Calculated properties

| Formula | Space group | Functional | Result | experiment |
|---|---|---|---|---|
| Ca3Sb4 | Fdd2 | r2SCAN+rVV10 | energy above the convex hull 29 meV per atom; energy of cohesion 3.45 eV/atom; density of states at the Fermi energy 0.23 per eV per atom; band value of the electronic specific heat coefficient 3.85 mJ/(mol K²); density 4.87 g/cm3; spin-orbit-corrected formation energy per atom -0.909 eV/atom | - |
| Fe2 Mn5 | C2/c | DFT-r2SCAN | energy above the convex hull 81 meV per atom; energy of cohesion 3.56 eV/atom; density of states at the Fermi energy 0.54 per eV per atom; band value of the electronic specific heat coefficient 8.96 mJ/(mol K²); density 6.88 g/cm3 | - |
| Sr2Cu3Si | Pmm2 | DFT-r2SCAN | energy above the convex hull 79 meV per atom; energy of cohesion 3.49 eV/atom; density of states at the Fermi energy 0.59 per eV per atom; band value of the electronic specific heat coefficient 8.34 mJ/(mol K²); density 4.84 g/cm3 | - |
| pyrite-type cobalt diselenide (CoSe2) | - | DFT-r2SCAN | constant-volume heat capacity at 50 K 15.6 J/(mol K); constant-volume heat capacity at 100 K 44.7 J/(mol K); constant-volume heat capacity at 200 K 65.1 J/(mol K); constant-volume heat capacity at 298 K 70.2 J/(mol K); constant-volume heat capacity at 600 K 73.5 J/(mol K); constant-volume heat capacity at 1000 K 74.4 J/(mol K) | heat capacity 75.6 J/(mol K) (298.15 K, extrapolated from heat capacity measurements) |
| europium hydride chloride (EuHCl) | P4/nmm | DFT-r2SCAN | phonon entropy at 50 K 10.8 J/(mol K); phonon entropy at 100 K 31.8 J/(mol K); phonon entropy at 200 K 61.8 J/(mol K); phonon entropy at 298 K 82.2 J/(mol K); phonon entropy at 600 K 125.1 J/(mol K); phonon entropy at 1000 K 160.5 J/(mol K) | - |
| Cs2 K2 O5 Te1 | P42/mnm | DFT-r2SCAN | phonon entropy at 50 K 49 J/(mol K); phonon entropy at 100 K 122 J/(mol K); phonon entropy at 200 K 232 J/(mol K); phonon entropy at 298 K 312 J/(mol K); phonon entropy at 600 K 470 J/(mol K); phonon entropy at 1000 K 594 J/(mol K) | - |
| aluminum (Al) | I4/mmm | DFT-r2SCAN | energy above the convex hull 94 meV per atom; energy of cohesion 3.50 eV/atom; density of states at the Fermi energy 0.40 per eV per atom; band value of the electronic specific heat coefficient 0.94 mJ/(mol K²); density 2.74 g/cm3 | Al (Fm-3m): cohesive energy 330 kJ/mol (sublimation enthalpy at 298 K); Al (cubic, Fm-3m): density 2.7 g/cm³ (293 K); Al (phase not stated): Sommerfeld coefficient 1.35 mJ/(mol K²) (printed for a 27 g block, i.e. one mole) |
| Nb2 Pd6 Rh1 | C2/m | DFT-r2SCAN | energy above the convex hull 54 meV per atom; energy of cohesion 5.15 eV/atom; density of states at the Fermi energy 0.58 per eV per atom; band value of the electronic specific heat coefficient 12.42 mJ/(mol K²); density 11.24 g/cm3 | - |